formula  space group  experiment  functional  remark  result
a-Al–Ge–Si–La–O (11.9 at.% Al, 10.1 at.% Ge, 9.4 at.% Si, 4.7 at.% La and 63.9 at.% O)  -  -  r2SCAN+rVV10  a learned potential made the glass  density 3.734 g/cm³; Young's modulus 84.950 GPa; mean coordination of the cations 4.668; mean bond length 1.904 Å; formation energy -2.768 eV/atom
ordered Sn0.5Ge0.5  F-43m, #216  -  r2SCAN+rVV10  -  density 5.59 g/cm³; energy above competing phases 29 meV/atom; cohesive energy 3.73 eV/atom; states at Fermi level 0.00 per eV per atom
MnCu8  I4/mmm  -  DFT-r2SCAN  not the ground state  density 8.778 g/cm³; mean distance to the nearest neighbour 2.525 Å; lattice constant a 7.671 Å; lattice constant c 3.622 Å; mean distance from the Cu site to its 12 nearest neighbours 2.556 Å
Ta2MoO7  P21/c, #14  -  r2SCAN+U+rVV10  -  density 8.08 g/cm³; energy above competing phases 9 meV/atom; states at Fermi level 0.03 per eV per atom
Zn2Ru2O5  Pmn21  -  DFT-r2SCAN  -  density 6.77 g/cm³; energy above competing phases 72 meV/atom; cohesive energy 4.56 eV/atom; states at Fermi level 0.23 per eV per atom
YHf3N4  Cmmm, #65  -  DFT-PBEsol  -  density 11.79 g/cm³; energy above competing phases 27 meV/atom; states at Fermi level 0.26 per eV per atom
PbHfSe3  Pnma, #62  -  r2SCAN+rVV10  -  density 7.74 g/cm³; energy above competing phases 12 meV/atom; cohesive energy 4.76 eV/atom
V3Tc2C3  I4/mmm, #139  -  DFT-r2SCAN  -  density 7.68 g/cm³; cohesive energy 6.66 eV/atom; states at Fermi level 0.521 per eV per atom
ZrTaNi6  Pmma, #51  -  DFT-r2SCAN  -  density 10.47 g/cm³; energy above competing phases 9 meV/atom; cohesive energy 5.58 eV/atom; states at Fermi level 0.42 per eV per atom
Ba8Ni3Pt  R-3m, #166  -  DFT-r2SCAN  -  density 4.626 g/cm³; mean distance to the nearest neighbour 3.091 Å; lattice constant a 9.040 Å; lattice constant c 22.36 Å; mean distance from Pt to its 6 nearest neighbours 3.111 Å; mean distance from Ni to its 6 nearest neighbours 3.090 Å
amorphous Co76Zr19Cr5  -  -  DFT-r2SCAN  a learned potential made the glass  density 8.202 g/cm³; formation energy 0.008 eV/atom
CaCuZnMnSe4  I-4  -  DFT-r2SCAN  -  density 4.85 g/cm³; energy above competing phases 150 meV/atom; cohesive energy 3.53 eV/atom; states at Fermi level 0.24 per eV per atom
Bi2CuO4  P4/ncc, #130  density = 8.56 g/cm³  r2SCAN+rVV10  -  density 8.78 g/cm³; energy above competing phases -25 meV/atom; cohesive energy 4.16 eV/atom
LuTeCl  P4/nmm, #129  -  DFT-PBEsol  -  density 8.002 g/cm³; mean distance to the nearest neighbour 2.904 Å; lattice constant a 4.239 Å; lattice constant c 7.806 Å; mean distance from the Lu site to its 9 nearest neighbours 3.001 Å
Ba2MgZnSb4  I-4m2  -  r2SCAN+rVV10  -  density 5.74 g/cm³
MgHg2CdTe4  I-42m  -  r2SCAN+rVV10  -  density 6.33 g/cm³; energy above competing phases 10 meV/atom; cohesive energy 2.27 eV/atom